Y8MnFe3Sc3AlO24 [Cc]
functional: r²SCAN
unit cell volume: 1837 Å³
number of atoms in the cell: 160

Mg5Zr3 [I4/mmm]
functional: rev-vdW-DF2
cell volume (16 atoms): 348.7 Å³